Computed values

Cd2Zn2Hg2S3Se3 in P1, P1 order with 75% unlike pairs by r2SCAN meta-GGA → orientationally averaged effective hole mass (harmonic average) 0.239 mₑ, relative energy E_rel (reference: Cm ordering) -13.89 meV atom⁻¹
vanadium chromium carbide VCrC in P4/nmm, no. 129 by r2SCAN meta-GGA → magnetic moment 0.00 μB per atom
Y8Cu in P-62m by r2SCAN meta-GGA (remark: metallic, and in good metals electrons carry most of the heat) → bulk/shear modulus ratio 1.54, longitudinal speed of sound 4.18 km/s, transverse sound velocity 2.47 km/s, mean acoustic wave velocity 2.73 km/s, TD 260 K, glass limit of κ_lat 0.52 W/m-K
Fm-3m KF(100) on C2/m In2Si2O7(110) by r²SCAN+rVV10 → ideal work of separation 0.712 J/m2, closest atomic contact across the interface 2.14 Å, interfacial dipole energy -2.78 eV
zinc beryllium sulfide Zn₃Be₂S₅ in P2₁, no. 4 by ensemble Monte Carlo (on r²SCAN's valleys corrected by HSE06) → electron drift velocity at 100 kV/cm 1.18 10⁷ cm/s
PtTeSe in P3m1, no. 156 by HSE06 hybrid DFT → theoretical electronic band gap Eg with SOC included 0.00 eV
mercury chloride HgCl₃ in C2, no. 5 by EV93 → average ε∞ 3.318, directionally averaged long-wavelength refractive index 1.821
Sb₄Te₃ in R3̄m, no. 166, dilute Al dopant by r²SCAN+rVV10 (remark: it replaces Sb) → solution enthalpy at the solid solubility limit 0.38 eV, solute relaxation volume -10.1 Å³ per solute atom
Hf-Ta-Mo compound HfTa₂Mo in P4/mmm, no. 123 by r2SCAN meta-GGA → free-carrier plasma energy without interband screening 6.11 eV, lowest of the three principal unscreened plasma energies 4.97 eV, lowest plasmon frequency 13.81 eV, solar absorptance αs (opaque) 39 %, visible light transmittance of a 10 nm film 20 %, bandwidth of hyperbolic dispersion 0.00 eV
cesium cadmium sulfide Cs₂CdS₂ in Ibam, no. 72 by MACE-MPA-0 (machine-learned potential) → lowest zone-centre optic mode frequency (negative when imaginary) 35.91 1/cm
sodium aluminum telluride NaAlTe₂ in I4̄2d, no. 122 by r²SCAN+rVV10 → energy above hull (E_hull) 8 meV atom⁻¹, cohesive energy 3.27 eV per atom, volumetric mass density 3.84 g cm⁻³, DFT+SOC formation energy -0.795 eV per atom
RbBF₄ (rubidium tetrafluoroborate) in Pnma, no. 62, positive charge carriers (holes) by r²SCAN + SOC (remark: The holes are so heavy that they may hop rather than move in bands, which the calculation assumes) → Seebeck coefficient (1e+18 cm⁻³ doping, 300 K) 894 μV/K, Seebeck coefficient (1e+19 cm⁻³ doping, 300 K) 695 μV/K, Seebeck coefficient (1e+20 cm⁻³ doping, 300 K) 497 μV/K, Seebeck coefficient (1e+21 cm⁻³ doping, 300 K) 299 μV/K